crystal; space group; case; experiment; method; entropy at 298.15 K [J/(mol K)]
ordered Ga0.5Al0.5N; #160; -; -; GGA-PBEsol; 26.22
B2AsSb; P-4m2; -; -; r²SCAN; 72.68
Zr2S; #164; -; -; GGA-PBEsol; 87.00
CdMg2O3; #164; -; -; GGA-PBEsol; 114.30
Ca2CdO3; P-3m1; -; -; GGA-PBEsol; 136.92
anti-NiAs-type niobium nitride (NbN); -; -; NbN (phase not stated): standard entropy 34.5 J/(mol K) (298 K); PET-OMAD-S (machine-learned potential); 32.44
ordered Hg0.5Mg0.5S; #156; -; -; GGA-PBEsol; 70.12
CuSiSbS; #160; -; -; r²SCAN; 124.80
PdCuSb2; P-3m1; -; -; PET-OMAD-S (machine-learned potential); 165.80
NbTiCN; #123; -; -; PET-OMAD-S (machine-learned potential); 70.40
Ga3Cu2Ca; #191; -; -; GGA-PBEsol; 221.70
HfO2; P42/nmc; at 5 GPa; HfO2 (monoclinic, P21/c) at ambient pressure: standard entropy 59.4 J/(mol K) (298 K); GGA-PBEsol; 58.08
NbTiC2; #187; -; -; GGA-PBEsol; 59.44
hexagonal sodium antimonide (Na3Sb); -; -; standard entropy 176.2 J/(mol K) (298 K); GGA-PBEsol; 169.92
hcp iridium (Ir); #194; -; Ir (Fm-3m): standard entropy 36 J/(mol K) (298 K); DFT-LDA; 36.57
SrO (strontium oxide); #194; -; SrO (Fm-3m): standard entropy 54.4 J/(mol K) (298 K); GGA-PBEsol; 53.92